Computed values

formula	symmetry	system	measured	theory	calculated band gap [eV]
triclinic Pb5SnO8	P-1	-	-	r²SCAN+rVV10	2.8
ZnGeTeO6	P-31c	-	-	HSE06	4.0
rhombohedral GaB4P5	R3m	-1.5% biaxial strain parallel to (0001), zero out-of-plane strain	-	MS0	0.0
cubic Mn3Si	Pm-3m	-	Mn3Si (Fm-3m): band gap = 0 eV (metallic, no gap)	PBEsol+DMFT	0.0